Ti5Se8 (space group C2/m) / r²SCAN+D4 / formation energy: -1.4 eV per atom
WBaON2 (space group P3m1, No. 156) / HSE06 / calculated band gap: 0.6 eV
Ruddlesden-Popper CoSr2O4 / r2SCAN / density: 5.54 g/cm³ / energy above competing phases: 10 meV/atom / cohesive energy: 5.11 eV/atom / states at Fermi level: 0.29 per eV per atom
TiZrC (space group R3m, No. 160) / PBE / volume: 15 Å³ per atom
TaON (space group I41md) / r²SCAN+rVV10 / magnetic moment: 0.0 μB per atom
LiCrW2O8 (space group P2) / r2SCAN / formation energy: -2.4 eV per atom
EuKSiS4 (space group P2_1, No. 4) / PBE / density: 3.10 g/cm³ / energy above competing phases: -13 meV/atom / cohesive energy: 4.10 eV/atom / states at Fermi level: 0.71 per eV per atom; vs measured: EuKSiS4 (monoclinic): density 3.345 g/cm³ (170 K, calculated from X-ray cell, X-ray diffraction)
YP2O6F (space group I-42d, No. 122) / r2SCAN / electronic permittivity: 2.32 / lowest optical vibration at Γ: 45 cm⁻¹ / highest vibration at Γ, with the longitudinal shift: 1326 cm⁻¹